At the LDA level, TiSiC2 in P-4m2, tetragonal shows a volume of the conventional unit cell of 45.28 Å³ and a number of formula units Z of 1.
At the r²SCAN level, SnBaNaK in F-43m, cubic shows a volume of the conventional unit cell (Z = 4) of 570.8 Å³.
According to r²SCAN, Ti2LaKO6 in Amm2, orthorhombic has a volume of the conventional unit cell of 238.7 Å³ and a number of atoms in the cell of 20.
According to r²SCAN, ZrNiAl in P-62m has a volume of the conventional unit cell (9 atoms) of 142.6 Å³ and a volume per atom of 15.84 Å³.
According to PBEsol, Pb4CaSe3S2 in Cm, monoclinic has a volume of the conventional unit cell of 536.3 Å³, a number of formula units Z of 2 and a volume per atom of 26.81 Å³.
According to HSE06, niobium trialuminide in P6_3/mmc, hexagonal has a volume of the conventional unit cell (Z = 2) of 126.2 Å³ and a volume per atom of 15.78 Å³.
At the vdW-DF-cx level, HgRaS2 in Cmc2_1, orthorhombic shows a volume of the conventional unit cell of 479.4 Å³ and a number of atoms in the cell of 16.
According to PBEsol, Ga2BaSi2O8 in P-3, trigonal has a volume of the conventional unit cell (Z = 1) of 197.4 Å³ and a volume per atom of 15.18 Å³.